Calculated properties

[an independent-particle absorption spectrum (r2SCAN+rVV10, shifted to HSE06's gap)] Mg₂HgCdSe₄ (I4̄2m, #121): computed optical absorption edge minus bandgap = 0.04 eV, optical anisotropy Δn (589 nm) = 0.035, 589 nm refractive index = 2.71
[an independent-particle absorption spectrum (r2SCAN+rVV10, shifted to HSE06's gap)] tetragonal BaTiO3 (P4mm): computed optical absorption edge minus bandgap = 0.39 eV, optical anisotropy Δn (589 nm) = 0.063, 589 nm refractive index = 2.33; vs observed: size of the birefringence = 0.064 (single crystal, at 600 nm), refractive index = 2.4 (perovskite)